According to r2SCAN, TiPd₆Cu (space group P4/mmm) has a volume of the unit cell (8 atoms) of 115.8 Å³.
At the LDA level, wurtzite zinc monoselenide shows a unit-cell volume of 88.75 Å³ and a number of atoms in the cell of 4.
At the rev-vdW-DF2 level, CuBiS₂ (space group P3m1) shows a cell volume of 93.48 Å³ and a number of formula units Z of 1.
According to PET-OMAD-S (machine-learned potential), Ga₂AlAs₃ (space group I4̄m2) has a unit-cell volume (Z = 2) of 273.6 Å³.
At the r2SCAN+rVV10 level, MnHf₃Se₇ (space group R3̄) shows a unit-cell volume (hexagonal axes, Z = 6) of 1682 Å³ and a volume per atom of 25.48 Å³.
At the r2SCAN level, MnZnGa (space group I4mm) shows a conventional cell volume (Z = 2) of 87.30 Å³.
At the r2SCAN+rVV10 level, C₆H₉BrN₄O (space group P1̄) shows a cell volume of 431.8 Å³ and a number of atoms in the cell of 42.
According to r2SCAN+U+rVV10, AgMnSbO₄F₂ (space group P2₁/c) has a unit-cell volume (Z = 4) of 408.2 Å³ and a volume per atom of 11.34 Å³.